Simulation summary

1. ZnCd₂C₃N₆ in C2/m, monoclinic, (010) biaxial strain, ε = +1%: DFT (PBEsol) lowest optical phonon at the zone centre (negative if imaginary) 84.65 cm⁻¹, mean electronic relative permittivity 4.760, long-wavelength refractive index (mean over directions) 2.182
2. NaGaIn₂F₆ in R3̄m, rhombohedral: PET-MAD-S 1.6 (machine-learned potential) lowest optical phonon at the zone centre (negative if imaginary) 40.52 cm⁻¹
3. SnV₂O₆ in C2/c, monoclinic: PET-OMAD-S (machine-learned potential) lowest optical phonon at the zone centre (negative if imaginary) 75.47 cm⁻¹
4. Nb₅Fe in P4/mmm, tetragonal: DFT (r2SCAN) lowest optical phonon at the zone centre (negative if imaginary) 67.41 cm⁻¹
5. Pd₄S (tetrapalladium sulfide) in P4̄2₁c, tetragonal, uniaxial [110] strain of +1%: SevenNet-l3i5 (machine-learned potential) lowest optical phonon at the zone centre (negative if imaginary) 44.26 cm⁻¹
6. Ag₂CdVTe₄ in I4̄2m, tetragonal, uniaxial [001] strain of -0.5%: SevenNet-0 (machine-learned potential) lowest optical phonon at the zone centre (negative if imaginary) 25.52 cm⁻¹
7. SnGeSeTe in R3m, rhombohedral: DFT (r2SCAN) lowest optical phonon at the zone centre (negative if imaginary) 54.62 cm⁻¹, mean lattice thermal conductivity at 300 K 1.945 W/(m K), lattice thermal conductivity across the c axis at 300 K 2.432 W/(m K), lattice thermal conductivity along the c axis at 300 K 0.971 W/(m K), mean lattice thermal conductivity at 300 K with a single isotope of each element 1.974 W/(m K)
8. Ba2Ag3Ga in Pmm2: DFT (r2SCAN) lowest optical phonon at the zone centre (negative if imaginary) 60.24 cm⁻¹